Calculated properties

Crystal; Space group; Theory; Result
Rb3TlOs2O8; P-3m1; r2SCAN; "magnitude of the spin contribution to the osmium magnetic moment in the presence of SOC 0.64 μB; magnitude of the spin contribution to the oxygen magnetic moment in the presence of SOC 0.16 μB"
Tl2Ce2MnS6; C2/m; r²SCAN+rVV10; "magnitude of the spin contribution to the cerium magnetic moment in the presence of SOC 0.15 μB; magnitude of the spin contribution to the manganese magnetic moment in the presence of SOC 4.29 μB; total spin magnetic moment with spin-orbit coupling 4.99 μB per formula unit"
SrBiCoRuO6; Pc; r²SCAN+U; "magnitude of the spin contribution to the cobalt magnetic moment in the presence of SOC 2.59 μB; magnitude of the spin contribution to the ruthenium magnetic moment in the presence of SOC 1.47 μB"
Cs3PuO4(OH)2·3H2O; C2/c; r2SCAN; "magnitude of the spin contribution to the plutonium magnetic moment in the presence of SOC 0.90 μB; total spin magnetic moment with spin-orbit coupling 0.96 μB per formula unit"
WFe5Pt6; Cmmm; r2SCAN; "magnitude of the spin contribution to the tungsten magnetic moment in the presence of SOC 0.58 μB; magnitude of the spin contribution to the platinum magnetic moment in the presence of SOC 0.25 μB; total spin magnetic moment with spin-orbit coupling 16.11 μB per formula unit"
TaFeIr2; P4/mmm; r2SCAN; magnitude of the spin contribution to the iron magnetic moment in the presence of SOC 2.70 μB
Rb2NpI2Br4; C2/m; r²SCAN+rVV10; magnitude of the spin contribution to the neptunium magnetic moment in the presence of SOC 2.83 μB
KMnICl2; P21/m; r²SCAN+U+rVV10; magnitude of the spin contribution to the manganese magnetic moment in the presence of SOC 4.33 μB
Fe13Ir3; P4/mmm; r2SCAN; "magnitude of the spin contribution to the iridium magnetic moment in the presence of SOC 0.74 μB; total spin magnetic moment with spin-orbit coupling 38.72 μB per formula unit"
Ra2Cu2PuSe5; C2/m; r²SCAN+rVV10; magnitude of the spin contribution to the plutonium magnetic moment in the presence of SOC 4.16 μB
Sc3CoIn3Sn2; P-62m; r2SCAN; magnitude of the spin contribution to the cobalt magnetic moment in the presence of SOC 1.01 μB
Li3ScPu2Te6; C2/m; r²SCAN+rVV10; magnitude of the spin contribution to the plutonium magnetic moment in the presence of SOC 4.77 μB
Rb2Y2PaS6; C2/m; r²SCAN+rVV10; "magnitude of the spin contribution to the protactinium magnetic moment in the presence of SOC 0.82 μB; total spin magnetic moment with spin-orbit coupling 0.93 μB per formula unit"
La2MnPt6B; R-3m; r2SCAN; magnitude of the spin contribution to the manganese magnetic moment in the presence of SOC 3.91 μB
Ca2UH8; Immm; r2SCAN; magnitude of the spin contribution to the uranium magnetic moment in the presence of SOC 1.51 μB
Sr4NiTaO8; Cmmm; r²SCAN+U; "magnitude of the spin contribution to the nickel magnetic moment in the presence of SOC 1.11 μB; total spin magnetic moment with spin-orbit coupling 1.00 μB per formula unit"
AcAmZr2O7; Imma; r2SCAN; "magnitude of the spin contribution to the americium magnetic moment in the presence of SOC 5.20 μB; total spin magnetic moment with spin-orbit coupling 5.85 μB per formula unit"
TlMnNpBr6; P-31c; r²SCAN+U+rVV10; "magnitude of the spin contribution to the manganese magnetic moment in the presence of SOC 4.55 μB; magnitude of the spin contribution to the neptunium magnetic moment in the presence of SOC 3.62 μB"
NiReF6; R-3; r²SCAN+U; "magnitude of the spin contribution to the nickel magnetic moment in the presence of SOC 1.73 μB; magnitude of the spin contribution to the rhenium magnetic moment in the presence of SOC 1.44 μB; total spin magnetic moment with spin-orbit coupling 0.94 μB per formula unit"